r2SCAN+rVV10 gives NiSiSe in #29 a ρ$_{calc}$ of 6.02 g/cc, an energy relative to the most stable decomposition products of 174 meV atom⁻¹ and an E$_{coh}$ of 4.49 eV atom⁻¹.
r²SCAN predicts that sodium zinc rhodium oxide (Na$_3$Zn$_2$RhO$_6$) in #12 has a largest magnetic moment from the spin density integrated over an atomic sphere of 0.86 μB.
r²SCAN gives intermetallic Ca$_5$Au$_6$Zn in #71 a free-carrier plasma energy without interband screening of 4.45 eV, a minimum Drude plasma frequency over polarization directions of 3.86 eV, an energy of the lowest-lying plasmon of 11.16 eV, a plasmonic quality factor −ε$_1$/ε$_2$ at 633 nm of 0.68, a solar-weighted absorptance of an optically thick sample of 31 % and a visible light transmittance of a 10 nm film of 37 %.
r²SCAN gives potassium vanadium sulfide (KV$_5$S$_8$) in #8 (T = 600 K) an upper cut-off frequency enclosing 50% of the integrated spectral thermal conductivity κ(ω) for 100 nm grains of 67 1/cm and an upper cut-off frequency enclosing 90% of the integrated spectral thermal conductivity κ(ω) for 100 nm grains of 173 1/cm.
PBEsol predicts that BiSb$_3$Te$_6$ in #12 (C2/m ordering, 37% unlike pairs) has a ρ$_{calc}$ of 7.170 g/cc and a ⟨d$_{NN}$⟩ of 3.069 Å.
r²SCAN predicts that ordered SrS$_{0.5}$Se$_{0.5}$ in #160 has a lowest zone-center optical phonon frequency (negative if imaginary) of 93.56 1/cm, a directionally averaged lattice thermal conductivity κ$_L$ at 300 K of 4.737 W/(m K), an in-plane (⊥ c) lattice thermal conductivity at 300 K of 5.029 W/(m K), a c-axis lattice thermal conductivity at 300 K of 4.152 W/(m K) and an average κ$_L$ at 300 K (isotopically pure) of 4.820 W/(m K).
r²SCAN gives copper gallium aluminum selenide (Cu$_3$GaAl$_2$Se$_6$) in #5 an electron effective mass of 0.15 m_0.
r²SCAN predicts that intermetallic Ti$_2$NbZn in #123 has a minimum titanium–zinc bond distance d$_{min}$ of 2.79 Å and a minimum titanium–niobium bond distance d$_{min}$ of 2.80 Å.
r²SCAN predicts that La2Si3 in Cmcm has an elastic shear modulus of 45.6 GPa, an elastic modulus of 115 GPa, a Poisson's ratio ν of 0.26, a ρ$_{calc}$ of 5.17 g/cc, a B of 78.8 GPa and a universal elastic anisotropy index of 0.49.
r2SCAN with HSE06 band edges predicts that V$_\text{N}$ in ordered Ga$_{0.25}$Al$_{0.75}$N in #31 (Wyckoff position 4b at (0.24, 0.66, 0.38), most favourable chemical potential limit for the defect) has a formation energy E$_f$ of the defect with charge -3 for a Fermi level at the top of the valence band of 19.64 eV.
LDA (VWN) predicts that scandium germanide (ScGe$_2$) in #63 ((001) biaxial strain, ε = -1%) has an electronic DOS in a window of about ±0.2 eV centered on the Fermi energy of 0.403 states/eV per atom.
r²SCAN predicts that EuSi$_2$O$_2$N$_2$ in #1 has a magnetization M of 1.00 μB per atom.
r²SCAN gives intermetallic Ti$_2$Rh$_3$ in #139 a number of electrons in occupied 3d states per Ti atom of 2.7, a centre of gravity of the occupied Ti 3d states with respect to the Fermi energy of -2.83 eV, a number of electrons in occupied 4d states per Rh atom of 8.3 and a centre of gravity of the occupied Rh 4d states with respect to the Fermi energy of -3.05 eV.
HSE06 predicts that lanthanum scandium telluride (LaSc$_3$Te$_6$) in #12 has a calculated band gap of 1.03 eV.
r2SCAN with the coupling to phonons gives Li3TiIn4 in P4/mmm a r2SCAN electronic specific heat coefficient γ, including any spin-orbit correction of 12.55 mJ/(mol K²).
r²SCAN predicts that ordered Mg$_{0.9375}$Zn$_{0.0625}$ in #187 has an absorption cross section per particle volume (C$_{abs}$/V) for a small sphere immersed in water, 400 to 700 nm of 4.1 μm²/μm³ and an absorption cross section per particle volume (C$_{abs}$/V) for a small sphere immersed in water, 700 to 1350 nm of 1.0 μm²/μm³.
r2SCAN+rVV10 gives praseodymium cobalt bromide (Pr$_6$CoBr$_{10}$) in #2 an electron effective mass of 30.00 m_0.
HSE06 + spin-orbit coupling gives electrons in the conduction band of marcasite-type OsAs$_2$ a maximum S²σ/τ at 300 K of 15 ×10¹⁰ W/(m K² s), a maximum S²σ/τ at 600 K of 51 ×10¹⁰ W/(m K² s) and a maximum S²σ/τ at 900 K of 93 ×10¹⁰ W/(m K² s).
r²SCAN gives ordered Sr$_{0.75}$Ca$_{0.25}$ in #221 a magnetic moment on the strontium atom of 0.07 μB and a magnetic moment on the calcium atom of 0.08 μB.
r2SCAN+rVV10 gives F-43m GaAs(110) covered by P-31m CdAs$_2$O$_6$(10-11) a separation work of 0.68 J m-2, a shortest interfacial contact distance of 1.74 Å and a dipole potential step across the interface of 1.37 eV.
r²SCAN gives a (010) slab of CsGeI$_3$ in #19 a surface energy per unit area of 0.09 J m-2.
r2SCAN+rVV10 gives vacancy-ordered double perovskite Cs$_2$PtBr$_6$ a K$_0$ of 16 GPa.
revTPSS predicts that vanadium chromium germanide (V$_3$Cr$_3$Ge$_2$) in #155 (remark: doubtful: it includes the strain energy of another functional's geometry) has a formation energy per atom of -0.36 eV atom⁻¹.
SG4 predicts that intermetallic Ti$_4$TaCu$_3$ in #123 has an electronic DOS in a window of about ±0.2 eV centered on the Fermi energy of 1.313 states/eV per atom.